Simulation summary

We ran DFT-r2SCAN on Y2CrPt4Ge3 (P-4m2) and found that its absolute value of the spin moment μ$_S$ at the Cr site (SOC included) is 3.12 Bohr magnetons.
We ran r2SCAN+rVV10 on Np$_3$TlRb$_4$Se$_8$ (R$\bar{3}$m) and found that its absolute value of the spin moment μ$_S$ at the Np site (SOC included) is 3.20 Bohr magnetons.
We ran r2SCAN+U on PuLaNa$_2$O$_6$ (P2$_1$/c) and found that its absolute value of the spin moment μ$_S$ at the Pu site (SOC included) is 1.15 Bohr magnetons.
When IrCo$_2$Ta (I$\bar{4}$m2) is calculated with DFT-r2SCAN, the absolute value of the spin moment μ$_S$ at the Ta site (SOC included) is 0.20 Bohr magnetons, the absolute value of the spin moment μ$_S$ at the Ir site (SOC included) is 0.15 Bohr magnetons and the total spin magnetic moment with spin-orbit coupling is 2.62 μB per formula unit.